Calculated properties

PdPtCaGe2 (space group I-4m2)
functional: PBEsol
volume of the conventional unit cell: 185.0 Å³
number of formula units Z: 2

Pb2Ni3S2 (space group R-3m)
functional: r2SCAN
conventional cell volume (hexagonal axes, 21 atoms): 373.6 Å³
volume per atom: 17.79 Å³

RuZn2Ge (space group P63/mmc)
functional: HSE06
unit cell volume (8 atoms): 123.6 Å³

Ni3LaB (space group Imma)
functional: r2SCAN
unit-cell volume (Z = 4): 286.6 Å³

beryllium dicarbide (space group P42/mnm)
functional: LDA
volume of the unit cell (6 atoms): 54.00 Å³

ReCoB (space group Pnma)
functional: PBE
volume of the unit cell: 119.9 Å³
number of atoms in the cell: 12
volume per atom: 9.990 Å³

WAl6 (space group Cmcm)
functional: r2SCAN+rVV10
unit cell volume: 465.9 Å³
number of formula units Z: 4

Al5Ni (space group C2/m)
functional: r2SCAN
unit cell volume: 174.0 Å³
number of atoms in the cell: 12

tetragonal calcium dichloride
functional: r2SCAN
unit cell volume: 170.8 Å³
number of formula units Z: 2
volume per atom: 28.47 Å³

hexagonal magnesium diboride
functional: r2SCAN
volume of the unit cell: 28.62 Å³
number of atoms in the cell: 3

V2LiO2F (space group P-3m1)
functional: r2SCAN+U
conventional cell volume: 62.40 Å³
number of atoms in the cell: 6
volume per atom: 10.40 Å³

Mg5Se4Te (space group R3m)
functional: r2SCAN
volume of the unit cell (hexagonal axes, 30 atoms): 827.3 Å³
volume per atom: 27.58 Å³

GaAgP2Se6 (space group P-31c)
functional: r2SCAN+D3(BJ)
conventional cell volume: 468.9 Å³
number of formula units Z: 2

Mo2S3Te (space group Imm2)
functional: PET-MAD-S 1.6+D3(BJ) (machine-learned potential)
volume of the unit cell: 478.7 Å³
number of formula units Z: 4
volume per atom: 19.95 Å³

ThCr2Si2-type Ir2GdSi2
functional: HSE06
volume of the conventional unit cell (10 atoms): 164.6 Å³
volume per atom: 16.46 Å³

YAuGe (space group P63mc)
functional: vdW-DF-cx
unit cell volume: 122.4 Å³
number of formula units Z: 2
volume per atom: 20.40 Å³

weberite-type NbGd3O7 (space group Cmcm)
functional: r2SCAN
unit cell volume (Z = 4): 600.6 Å³
volume per atom: 13.65 Å³

HfPb2 (space group Cmcm)
functional: HSEsol+SOC
volume of the conventional unit cell: 287.9 Å³
number of atoms in the cell: 12

CaAu8Bi3 (space group R3m)
functional: r2SCAN+rVV10
volume of the conventional unit cell (hexagonal axes, 36 atoms): 759.6 Å³
volume per atom: 21.10 Å³

elemental silicon-III
functional: PET-MAD-S 1.6 (machine-learned potential)
cell volume (16 atoms): 293.7 Å³

SrLi4As2 (space group R-3m)
functional: MACE-MPA-0 (machine-learned potential)
conventional cell volume (hexagonal axes): 405.0 Å³
number of formula units Z: 3

SnCu2Au2Sb (space group I4mm)
functional: r2SCAN
cell volume (12 atoms): 221.4 Å³
volume per atom: 18.45 Å³

ZrTi3Si4 (space group Pmmm)
functional: PBE
volume of the conventional unit cell: 124.7 Å³
number of atoms in the cell: 8
volume per atom: 15.59 Å³

NaNi2CoO6 (space group P2/m)
functional: r2SCAN+U+rVV10
volume of the conventional unit cell (40 atoms): 436.8 Å³
volume per atom: 10.92 Å³

Ti3Zn5 (space group Pmmm)
functional: PET-OMat-S (machine-learned potential)
conventional cell volume (8 atoms): 122.7 Å³

YTa2O5N (space group Pnma)
functional: r2SCAN
unit cell volume (Z = 4): 439.6 Å³

Al2CuIr2MnZr2 (space group Fmm2)
functional: PET-OMat-S (machine-learned potential)
cell volume V: 983.1 Å³
number of formula units Z: 8

Ta2S5 (space group I4/mmm)
functional: PBEsol
conventional cell volume (Z = 2): 465.1 Å³

BaPb2F6 (space group P-6)
functional: PBE0
conventional cell volume: 147.6 Å³
number of formula units Z: 1

Li2MgHf2N4 (space group R-3m)
functional: r2SCAN
unit-cell volume (hexagonal axes, 27 atoms): 282.4 Å³

NiOsSc2 (space group P4/mmm)
functional: HSE06
unit cell volume: 64.50 Å³
number of atoms in the cell: 4
volume per atom: 16.13 Å³

IrCo3 (space group Cmmm)
functional: PBEsol
cell volume V: 91.81 Å³
number of formula units Z: 2
volume per atom: 11.48 Å³